Computed values

LaAgO [P4/nmm] by WC -> theoretical highest occupied to lowest unoccupied eigenvalue gap 0.000 eV
Sr₂PdCu₃Ge₄ [P4̄m2] by DFT (r2SCAN) -> (ρλ)_max (worst transport axis) 28.8 ×10⁻¹⁶ Ω m²
RhPt₅ [C2/m], uniaxially strained by +1.2% along [100] by DFT (r2SCAN) -> theoretical electronic band gap 0.0 eV
Nd₄PdO₇ [P1̄] by DFT (r2SCAN) (remark: 4f levels left out) -> energy above the convex hull 4 meV atom⁻¹, density ρ 7.32 g cm⁻³
SrSn₂P₂ [R3̄m] by r2SCAN+rVV10 -> elastic shear modulus 37.9 GPa, tensile modulus 91.3 GPa, Poisson ratio 0.20, density ρ 4.99 g cm⁻³, modulus of hydrostatic compression 49.7 GPa, universal anisotropy index A^U 1.5
B1 SrTe, wavelength: 589 by HSE06 with independent particles -> linear absorption coefficient at a wavelength of 589 nm from HSE06 hybrid-functional bands 0 per μm, ion-clamped IPA dielectric constant computed on HSE06 bands 5.27
Ti₆PtAu [Pm3̄], same cell size and shape as Ti₆PtIn by DFT (PBEsol) -> electron-phonon interaction constant lambda 0.444, electron mean free path at 300 K 2.931 nm
Rb₃HCl₂ [P3̄m1] by r2SCAN+rVV10 shifted to the HSE06 gap -> refractive index extrapolated to infinite wavelength 1.56, electronic part of the relative permittivity (ε_el) 2.45, index of refraction n for 589 nm light 1.59, optical anisotropy Δn in the long-wavelength limit 0.002, 589 nm birefringence 0.002, ν_d 33
Ca₃GeSe₄ [Pmm2] by r2SCAN+rVV10 -> E_f -1.8 eV/atom
BaMoO₃ [P6₃/mmc] by DFT (r2SCAN) -> volume per atom 14 Å3/atom
V₃Mn [Cmmm] by hybrid DFT (HSE06) -> lowest q = 0 optical phonon frequency ν_opt (minus sign if imaginary) 156.3 1/cm
BaAg₂In₂ [I4/mmm] by DFT (r2SCAN) -> PDOS(E_F) of barium 5d orbitals per eV per atom of Ba 0.60, PDOS(E_F) of silver 4d orbitals per eV per atom of Ag 0.047, PDOS(E_F) of indium 5s orbitals per eV per atom of In 0.059, PDOS(E_F) of indium 5p orbitals per eV per atom of In 0.58
beta-VTeO4 [P21/c], (010) surface by r2SCAN+U -> energy change upon H₂O adsorption on a metal or metalloid ion -0.74 eV, energy change upon NH₃ adsorption on a metal or metalloid ion -0.98 eV, E_ads(H₂O) − E_ads(NH₃) on a metal or metalloid ion 0.24 eV
As₂OS₂ [P1] by r2SCAN+rVV10 -> energy above the convex hull 52 meV atom⁻¹, energy of cohesion 3.52 eV/atom, density ρ 3.70 g cm⁻³
Bi₆MgNb₃O₁₈ [P1] by DFT (r2SCAN) -> Pugh's ratio B/G 1.43, v_l 4.16 km/s, speed of sound (transverse waves) 2.50 km/s, average elastic wave velocity v_m 2.77 km/s, Debye temperature 343 K, κ_min 0.88 W m⁻¹ K⁻¹
ferroelectric LiNbO3 [R3c] by BEEF-vdW -> stiffness matrix element C33 205 GPa, stiffness matrix element C44 41.5 GPa, stiffness matrix element C66 58.4 GPa [observed: C33 245 GPa (single crystal, constant field), C44 59.65 GPa (single crystal, 299 K), C66 72.8 GPa (single crystal)]
Y3NS3 [Pnma], at 300 K by DFT (r2SCAN) -> median v_g (heat carriers, highest-κ direction) 1.9 km/s, median lifetime of heat-carrying phonons along the direction of highest thermal conductivity 5.3 ps
LaY2Cu [P4/mmm] by TM -> volume per atom 27 Å3/atom
Ga2Al4P3Sb3 [P-4m2], -3.6% biaxial strain in the (001) plane by hybrid DFT (HSE06) -> volume per atom 23 Å3/atom
CsNaS [P4/nmm], holes by HSE06 + SOC -> Seebeck coefficient at 300 K and a carrier concentration of 1e+18 cm⁻³ 567 μV/K, Seebeck coefficient at 300 K and a carrier concentration of 1e+19 cm⁻³ 371 μV/K, Seebeck coefficient at 300 K and a carrier concentration of 1e+20 cm⁻³ 198 μV/K, Seebeck coefficient at 300 K and a carrier concentration of 1e+21 cm⁻³ 99 μV/K
Co₄NiCu₂ [R3m] by DFT (PBEsol) -> magnetization M 1.0 Bohr magnetons per atom
TaRuB [Pbam] by DFT (r2SCAN) -> PDOS(E_F) of tantalum 5d orbitals per eV per atom of Ta 0.64, PDOS(E_F) of ruthenium 4d orbitals per eV per atom of Ru 0.70, PDOS(E_F) of boron 2p orbitals per eV per atom of B 0.11
Fm-3m Ag(111) on Pm-3m HfIr3(111) by r2SCAN+rVV10 -> separation work 3.22 J/m², minimum atom–atom distance between film and substrate 2.85 Å, Φ(Ag) − Φ(HfIr₃) -0.23 eV
Li₄Fe₂WTeO₁₂ [P1] by r2SCAN+U -> Neel temperature 61 K, mean-field ordering temperature 81 K, asymptotic Curie temperature -27 K, width of the magnon spectrum 15 meV, highest magnon speed 4.1 km/s, slowest spin-wave velocity v_sw 3.0 km/s
GaCr₃Se₅ [C2/m] by hybrid DFT (HSE06) -> theoretical smallest direct gap 1.13 eV
MnAlW₂O₈ [P1̄] by r2SCAN+U -> CBM effective mass 8.20 mₑ
CaAsP [C2] by DFT (r2SCAN) -> second-order elastic constant C11 128 GPa, second-order elastic constant C12 32.5 GPa, second-order elastic constant C13 25.4 GPa, second-order elastic constant C22 86.3 GPa, second-order elastic constant C23 18.6 GPa, second-order elastic constant C33 68.0 GPa
PdTeI₂ [P1̄] by HSE06 + SOC -> intrinsic Seebeck coefficient at 300 K -250 μV/K, intrinsic Seebeck coefficient at 600 K -151 μV/K, intrinsic Seebeck coefficient at 900 K -121 μV/K
SrHfRh₂ [P4/mmm] by DFT (r2SCAN) -> PDOS(E_F) of strontium 4d orbitals per eV per atom of Sr 0.28, PDOS(E_F) of hafnium 5d orbitals per eV per atom of Hf 0.32, PDOS(E_F) of rhodium 4d orbitals per eV per atom of Rh 0.23
LaNi₂AsN [Cmcm] by DFT (r2SCAN) -> (ρλ)_max (worst transport axis) 21.4 ×10⁻¹⁶ Ω m²
SnGeSi2N4 [I-4] by optB86b-vdW -> volume per atom 13 Å3/atom
FrBi(CO₃)₂ [C2/c] by DFT (r2SCAN) -> CBM effective mass 3.20 mₑ